Calculations on Tl$_{3}$PaPu$_{2}$Te$_{6}$ (space group C2/m) with r²SCAN+rVV10 yield a calculated band gap with spin-orbit coupling of 0.00 eV.
Calculations on SrFe$_{2}$OS$_{2}$ (space group Pmmn) with r2SCAN yield a calculated band gap of 0.49 eV.
With r²SCAN+rVV10, we obtain for Ba5TeS4 (space group C2/m) an electron density of states mass of 1.0 m_e, an effective density of conduction states at 300 K of 2.7e+19 per cm³, a distance to the next conduction band of 0.92 eV, a hole mass of 1.0 m_e, a hole density of states mass of 1.5 m_e and an effective density of valence states at 300 K of 4.4e+19 per cm³.
Calculations on BaMoSe$_{3}$ (space group Pm-3m) with PET-MAD-S 1.6 (machine-learned potential) yield a volume of 25.3 Å³/atom.